DFT results

Calculations on BaS₃ (Aea2, orthorhombic) with DFT-HSE06 yield a unit cell volume of 460.8 Å³ and a number of atoms in the cell of 16.
Calculations on Mg₇In₂ (C2/m, monoclinic) with DFT-r2SCAN yield a unit cell volume of 403.6 Å³ and a number of atoms in the cell of 18.
With DFT-r2SCAN, we obtain for Cs₄K₂CuSi₂O₈ (P4₂/mnm, tetragonal) a unit cell volume (Z = 2) of 668.8 Å³ and a volume per atom of 19.67 Å³.
With DFT-PBEsol, we obtain for PtNi₂Al₃ (Cmmm, orthorhombic) a unit cell volume (12 atoms) of 152.6 Å³.
With DFT-PBEsol, we obtain for rock salt CsCl (Fm3̄m, cubic) a unit cell volume of 328.6 Å³ and a number of atoms in the cell of 8.
Calculations on γ-CuBr (F-43m) with GFN1-xTB (tight binding) yield a unit cell volume (Z = 4) of 196.0 Å³.
Calculations on In₅Ge (Cmmm, orthorhombic) with DFT-PBEsol yield a unit cell volume of 292.0 Å³ and a number of atoms in the cell of 12.
Calculations on MgCdZn₄O₆ (P3, trigonal) with MACE-MPA-0 (machine-learned potential) yield a unit cell volume (12 atoms) of 156.2 Å³.
With DFT-PBEsol, we obtain for Ta₃B₂ (P4/mbm, tetragonal) a unit cell volume of 123.8 Å³ and a number of formula units Z of 2.
With PET-MAD-S 1.6 (machine-learned potential), we obtain for GeTe (P63/mmc) a unit cell volume (Z = 2) of 108.0 Å³.
With DFT-r2SCAN, we obtain for ZrAu (P4/mmm, tetragonal) a unit cell volume (Z = 3) of 120.4 Å³.
Calculations on WP2H (R-3m) with r2SCAN+rVV10 yield a unit cell volume (hexagonal axes, Z = 6) of 353.8 Å³.
With r2SCAN+U, we obtain for FeB₄O₇ (Cmcm, orthorhombic) a unit cell volume of 369.6 Å³ and a number of atoms in the cell of 48.
Calculations on NiF₅ (C2/c, monoclinic) with rev-vdW-DF2 yield a unit cell volume of 269.7 Å³ and a number of formula units Z of 4.
Calculations on RuCoAl₂ (Cmmm, orthorhombic) with DFT-r2SCAN yield a unit cell volume of 197.7 Å³ and a number of formula units Z of 4.
With CHGNet 0.3.0 (machine-learned potential), we obtain for HgIn (P6̄m2, hexagonal) a unit cell volume of 54.78 Å³ and a number of atoms in the cell of 2.
Calculations on Ca4La2AlInO2 (I4/mmm) with DFT-r2SCAN yield a unit cell volume of 478.8 Å³ and a number of formula units Z of 2.
With DFT-r2SCAN, we obtain for Mg₂PtAg (Pmmm, orthorhombic) a unit cell volume of 67.08 Å³ and a number of atoms in the cell of 4.
Calculations on Zr₂TiHfO₈ (Imm2, orthorhombic) with DFT-PBEsol yield a unit cell volume of 288.7 Å³ and a number of formula units Z of 2.
With r2SCAN+D4, we obtain for Ti₂SnC MAX phase a unit cell volume (8 atoms) of 118.2 Å³.
Calculations on ordered InGa₀.₅Al₀.₅Se₃ (Cm, monoclinic) with DFT-PBEsol yield a unit cell volume (20 atoms) of 553.2 Å³.
With vdW-DF2, we obtain for I (I4/mmm) a unit cell volume of 90.02 Å³ and a number of atoms in the cell of 2.
With DFT-r2SCAN, we obtain for Ba₃Ag₃Cd₂InGe₆ (F222, orthorhombic) a unit cell volume of 1448 Å³ and a number of formula units Z of 4.
With DFT-HSE06, we obtain for Mg2TiO4 (Imma) a unit cell volume (Z = 8) of 597.5 Å³.
Calculations on V₂MoSe₆ (P3̄1m, trigonal) with r2SCAN+rVV10 yield a unit cell volume of 184.2 Å³, a number of formula units Z of 1 and a volume per atom of 20.47 Å³.
With rev-vdW-DF2, we obtain for VSn₂Pt₂S₁₀ (P3̄m1, trigonal) a unit cell volume of 300.7 Å³ and a number of atoms in the cell of 15.
With DFT-HSE06, we obtain for K₃ScH₄F₂ (P1̄, triclinic) a unit cell volume (10 atoms) of 181.6 Å³ and a volume per atom of 18.16 Å³.
With DFT-r2SCAN, we obtain for Au₂CdSiSe₂STe (Cm, monoclinic) a unit cell volume (16 atoms) of 416.0 Å³.
Calculations on GaB₅N₅P (P3m1, trigonal) with r2SCAN+rVV10 yield a unit cell volume (Z = 1) of 111.1 Å³ and a volume per atom of 9.259 Å³.
Calculations on MgAu₂S₄ (I4₁/a, tetragonal) with PET-OMat-S (machine-learned potential) yield a unit cell volume (Z = 4) of 552.6 Å³.
Calculations on AlB₂N₃ (Cm, monoclinic) with vdW-DF-cx yield a unit cell volume (12 atoms) of 104.5 Å³.
With DFT-r2SCAN, we obtain for RuCo₂Ni₂Si₁₀ (R3m, rhombohedral) a unit cell volume (hexagonal axes) of 590.0 Å³, a number of atoms in the cell of 45 and a volume per atom of 13.11 Å³.